DFT results

r2SCAN with HSE06 band edges predicts that a vacant Be site (Va$_\text{Be}$) in As$_4$Be$_2$SiSn (space group I$\bar{4}$) (2c site (0, 0.5, 0.25)) (remark: further charges may be stable) has a zero-phonon line energy E$_{ZPL}$ for capture of an electron by the defect with charge 0 of 0.89 eV, a relaxation energy for electron capture in charge state 0 of 0.89 eV, an avg. phonon energy (e⁻ capture at q = 0) of 14 meV, a lower limit of the Huang-Rhys parameter for electron capture at q = 0 of 63.1 and a classical barrier height E$_b$ for radiationless electron capture at defect charge 0 of 0.00 eV. r2SCAN with HSE06 band edges gives Li on Be's site in CdBeSe2 (space group Pna21) (remark: further charges may be stable) a zero-phonon line energy E$_{ZPL}$ for capture of an electron by the defect with charge 0 of 2.33 eV, a relaxation energy for electron capture in charge state 0 of 0.46 eV, an avg. phonon energy (e⁻ capture at q = 0) of 34 meV, a lower limit of the Huang-Rhys parameter for electron capture at q = 0 of 13.5, a classical barrier height E$_b$ for radiationless electron capture at defect charge 0 of 1.94 eV and an emission peak energy for radiative electron capture in charge state 0 of 1.88 eV. r2SCAN with HSE06 band edges gives a vacant O site (Va$_\text{O}$) in K$_4$SnO$_4$ (potassium orthostannate) (space group P$\bar{1}$) (2i site at (0.03, 0.8, 0.88)) (remark: further charges may be stable) a ZPL for capture of a valence-band hole (initial charge state 0) of 2.16 eV, a relaxation energy for hole capture in charge state 0 of 0.81 eV, an average phonon energy for hole capture in charge state 0 of 47 meV, a lower bound on the Huang–Rhys factor S for hole capture in charge state 0 of 17.4, a classical nonradiative hole-trapping barrier (defect charge 0 before capture) of 0.56 eV and a luminescence peak if a centre of charge 0 captures a hole radiatively of 1.35 eV. r2SCAN+rVV10 with HSE06 band edges predicts that N substituting for S (N$_\text{S}$) in BaS$_3$Sn (space group Pnma) (4c site (0.47, 0.25, 0.1)) (remark: further charges may be stable) has a zero-phonon line energy E$_{ZPL}$ for capture of an electron by the defect with charge 0 of 0.91 eV, an avg. phonon energy (e⁻ capture at q = 0) of 28 meV and a classical barrier height E$_b$ for radiationless electron capture at defect charge 0 of 0.04 eV. r2SCAN with HSE06 band edges gives a vacant Y site (Va$_\text{Y}$) in O$_6$Sc$_3$Y (space group P2$_1$/m) (remark: further charges may be stable) a zero-phonon line energy E$_{ZPL}$ for capture of an electron by the defect with charge -2 of 2.95 eV, a relaxation energy for electron capture in charge state -2 of 0.83 eV, an avg. phonon energy (e⁻ capture at q = -2) of 57 meV, a lower limit of the Huang-Rhys parameter for electron capture at q = -2 of 14.5, a classical barrier height E$_b$ for radiationless electron capture at defect charge -2 of 1.37 eV and an emission peak energy for radiative electron capture in charge state -2 of 2.13 eV. r2SCAN with HSE06 band edges gives Cl substituting for O (Cl$_\text{O}$) in ErNaO$_2$ (space group C2/c) (Wyckoff position 8f (0.21, 0.44, 0.21)) (remark: further charges may be stable) a ZPL for capture of a valence-band hole (initial charge state 0) of 5.25 eV, a relaxation energy for hole capture in charge state 0 of 0.96 eV, an average phonon energy for hole capture in charge state 0 of 49 meV, a lower bound on the Huang–Rhys factor S for hole capture in charge state 0 of 19.4, a classical nonradiative hole-trapping barrier (defect charge 0 before capture) of 4.79 eV and a luminescence peak if a centre of charge 0 captures a hole radiatively of 4.29 eV. r2SCAN with HSE06 band edges predicts that Li substituting for Ca (Li$_\text{Ca}$) in Ca$_3$WO$_6$ (tricalcium tungstate) (space group R$\bar{3}$) has a zero-phonon line energy E$_{ZPL}$ for capture of an electron by the defect with charge 0 of 3.28 eV, a relaxation energy for electron capture in charge state 0 of 1.44 eV, an avg. phonon energy (e⁻ capture at q = 0) of 55 meV, a lower limit of the Huang-Rhys parameter for electron capture at q = 0 of 26.0, a classical barrier height E$_b$ for radiationless electron capture at defect charge 0 of 0.59 eV and an emission peak energy for radiative electron capture in charge state 0 of 1.85 eV. r2SCAN with HSE06 band edges gives Co substituting for Mg (Co$_\text{Mg}$) in chalcopyrite magnesium germanium diphosphide a ZPL for capture of a valence-band hole (initial charge state -1) of 1.41 eV, a relaxation energy for hole capture in charge state -1 of 0.20 eV, an average phonon energy for hole capture in charge state -1 of 28 meV, a lower bound on the Huang–Rhys factor S for hole capture in charge state -1 of 7.3, a classical nonradiative hole-trapping barrier (defect charge -1 before capture) of 1.81 eV and a luminescence peak if a centre of charge -1 captures a hole radiatively of 1.21 eV. r2SCAN with HSE06 band edges gives a vacant O site (Va$_\text{O}$) in O$_2$RbY (space group R$\bar{3}$m) (remark: further charges may be stable) a ZPL for capture of a valence-band hole (initial charge state +1) of 2.65 eV, an average phonon energy for hole capture in charge state +1 of 45 meV and a luminescence peak if a centre of charge +1 captures a hole radiatively of 1.80 eV. r2SCAN with HSE06 band edges predicts that Zr on Sc's site in CuScS2 (space group P3m1) has a ZPL for capture of a valence-band hole (initial charge state 0) of 1.56 eV, a relaxation energy for hole capture in charge state 0 of 0.19 eV, an average phonon energy for hole capture in charge state 0 of 34 meV, a lower bound on the Huang–Rhys factor S for hole capture in charge state 0 of 5.7, a classical nonradiative hole-trapping barrier (defect charge 0 before capture) of 2.39 eV and a luminescence peak if a centre of charge 0 captures a hole radiatively of 1.36 eV. r2SCAN with HSE06 band edges gives O substituting for P (O$_\text{P}$) in BaCuP$_3$Si$_2$ (space group P2$_1$/m) (Wyckoff 4f, x = 0.38, y = 0.55, z = 0.25) a zero-phonon line energy E$_{ZPL}$ for capture of an electron by the defect with charge 0 of 0.74 eV, a relaxation energy for electron capture in charge state 0 of 0.21 eV, an avg. phonon energy (e⁻ capture at q = 0) of 35 meV, a lower limit of the Huang-Rhys parameter for electron capture at q = 0 of 5.8, a classical barrier height E$_b$ for radiationless electron capture at defect charge 0 of 0.35 eV and an emission peak energy for radiative electron capture in charge state 0 of 0.53 eV. r2SCAN with HSE06 band edges gives Sb substituting for Sn (Sb$_\text{Sn}$) in Ag$_2$MgS$_4$Sn (space group P$\bar{4}$2m) a ZPL for capture of a valence-band hole (initial charge state 0) of 0.92 eV, a relaxation energy for hole capture in charge state 0 of 0.36 eV, an average phonon energy for hole capture in charge state 0 of 32 meV, a lower bound on the Huang–Rhys factor S for hole capture in charge state 0 of 11.3, a classical nonradiative hole-trapping barrier (defect charge 0 before capture) of 0.22 eV and a luminescence peak if a centre of charge 0 captures a hole radiatively of 0.56 eV. r2SCAN with HSE06 band edges gives a vacant Ca site (Va$_\text{Ca}$) in ordered Sr$_{0.8}$Ca$_{0.2}$O (space group I4/m) a zero-phonon line energy E$_{ZPL}$ for capture of an electron by the defect with charge -1 of 3.73 eV, a relaxation energy for electron capture in charge state -1 of 0.80 eV, an avg. phonon energy (e⁻ capture at q = -1) of 39 meV, a lower limit of the Huang-Rhys parameter for electron capture at q = -1 of 20.4, a classical barrier height E$_b$ for radiationless electron capture at defect charge -1 of 2.67 eV and an emission peak energy for radiative electron capture in charge state -1 of 2.93 eV. hybrid DFT (HSE06) predicts that Al on Si's site in γ-Ca2SiO4 (space group Pnma) (remark: further charges may be stable) has a zero-phonon line energy E$_{ZPL}$ for capture of an electron by the defect with charge 0 of 4.80 eV, a relaxation energy for electron capture in charge state 0 of 1.49 eV, an avg. phonon energy (e⁻ capture at q = 0) of 60 meV, a lower limit of the Huang-Rhys parameter for electron capture at q = 0 of 24.8, a classical barrier height E$_b$ for radiationless electron capture at defect charge 0 of 1.84 eV and an emission peak energy for radiative electron capture in charge state 0 of 3.31 eV. r2SCAN with HSE06 band edges gives K substituting for Si (K$_\text{Si}$) in alpha-trisilicon tetranitride (6c site (0.08, 0.51, 0)) (remark: further charges may be stable) a ZPL for capture of a valence-band hole (initial charge state -2) of 3.13 eV, a relaxation energy for hole capture in charge state -2 of 1.97 eV, an average phonon energy for hole capture in charge state -2 of 25 meV, a lower bound on the Huang–Rhys factor S for hole capture in charge state -2 of 77.6, a classical nonradiative hole-trapping barrier (defect charge -2 before capture) of 0.17 eV and a luminescence peak if a centre of charge -2 captures a hole radiatively of 1.16 eV. DD-RSH-CAM gives Li substituting for Si (Li$_\text{Si}$) in 3C-carborundum a ZPL for capture of a valence-band hole (initial charge state -1) of 1.48 eV, a relaxation energy for hole capture in charge state -1 of 0.37 eV, an average phonon energy for hole capture in charge state -1 of 74 meV, a lower bound on the Huang–Rhys factor S for hole capture in charge state -1 of 4.9, a classical nonradiative hole-trapping barrier (defect charge -1 before capture) of 0.84 eV and a luminescence peak if a centre of charge -1 captures a hole radiatively of 1.11 eV. r2SCAN+rVV10 with HSE06 band edges predicts that F substituting for Se (F$_\text{Se}$) in ordered MgSe$_{0.75}$S$_{0.25}$ (space group Pmn2$_1$) (4b position, fractional coordinates 0.25, 0.33, 0.12) has a ZPL for capture of a valence-band hole (initial charge state 0) of 2.99 eV, a relaxation energy for hole capture in charge state 0 of 0.93 eV, an average phonon energy for hole capture in charge state 0 of 31 meV, a lower bound on the Huang–Rhys factor S for hole capture in charge state 0 of 30.3, a classical nonradiative hole-trapping barrier (defect charge 0 before capture) of 1.13 eV and a luminescence peak if a centre of charge 0 captures a hole radiatively of 2.06 eV. r2SCAN with HSE06 band edges predicts that a H interstitial (H$_\text{i}$) in BaTi$_4$O$_9$ (BT4) (space group Pmmn) has a ZPL for capture of a valence-band hole (initial charge state 0) of 3.86 eV, a relaxation energy for hole capture in charge state 0 of 0.79 eV, an average phonon energy for hole capture in charge state 0 of 87 meV, a lower bound on the Huang–Rhys factor S for hole capture in charge state 0 of 9.1, a classical nonradiative hole-trapping barrier (defect charge 0 before capture) of 2.95 eV and a luminescence peak if a centre of charge 0 captures a hole radiatively of 3.06 eV. r2SCAN+rVV10 with HSE06 band edges predicts that Se vacancy in CaGa2Se4 (space group I422) (remark: further charges may be stable) has a zero-phonon line energy E$_{ZPL}$ for capture of an electron by the defect with charge +2 of 1.60 eV, a relaxation energy for electron capture in charge state +2 of 1.18 eV, an avg. phonon energy (e⁻ capture at q = +2) of 7 meV, a lower limit of the Huang-Rhys parameter for electron capture at q = +2 of 158.4 and a classical barrier height E$_b$ for radiationless electron capture at defect charge +2 of 0.04 eV. r2SCAN with HSE06 band edges predicts that Si on P's site in CaP (space group P-62m) (site 2e at 0 0 0.3) has a ZPL for capture of a valence-band hole (initial charge state -1) of 0.58 eV, a relaxation energy for hole capture in charge state -1 of 0.22 eV, an average phonon energy for hole capture in charge state -1 of 35 meV, a lower bound on the Huang–Rhys factor S for hole capture in charge state -1 of 6.4, a classical nonradiative hole-trapping barrier (defect charge -1 before capture) of 0.14 eV and a luminescence peak if a centre of charge -1 captures a hole radiatively of 0.36 eV. r2SCAN+rVV10 with HSE06 band edges predicts that a vacant Al site (Va$_\text{Al}$) in Al$_2$BaTe$_4$ (space group P4/nbm) (Wyckoff 2d, x = 0.75, y = 0.25, z = 0.5) has a zero-phonon line energy E$_{ZPL}$ for capture of an electron by the defect with charge 0 of 1.14 eV and a relaxation energy for electron capture in charge state 0 of 1.27 eV. r2SCAN with HSE06 band edges predicts that an O interstitial (O$_\text{i}$) in alpha-bismuth trioxide has a zero-phonon line energy E$_{ZPL}$ for capture of an electron by the defect with charge +2 of 2.17 eV, a relaxation energy for electron capture in charge state +2 of 0.78 eV, an avg. phonon energy (e⁻ capture at q = +2) of 51 meV, a lower limit of the Huang-Rhys parameter for electron capture at q = +2 of 15.3, a classical barrier height E$_b$ for radiationless electron capture at defect charge +2 of 0.63 eV and an emission peak energy for radiative electron capture in charge state +2 of 1.40 eV. r2SCAN+rVV10 with HSE06 band edges gives a K interstitial (K$_\text{i}$) in antifluorite potassium chloroplatinate (remark: further charges may be stable) a ZPL for capture of a valence-band hole (initial charge state 0) of 2.21 eV, a relaxation energy for hole capture in charge state 0 of 0.90 eV, an average phonon energy for hole capture in charge state 0 of 26 meV, a lower bound on the Huang–Rhys factor S for hole capture in charge state 0 of 34.6, a classical nonradiative hole-trapping barrier (defect charge 0 before capture) of 0.47 eV and a luminescence peak if a centre of charge 0 captures a hole radiatively of 1.30 eV. r2SCAN+rVV10 with HSE06 band edges gives Mn substituting for Pd (Mn$_\text{Pd}$) in O$_5$PdSe$_2$ (space group C2/c) a zero-phonon line energy E$_{ZPL}$ for capture of an electron by the defect with charge +1 of 1.55 eV.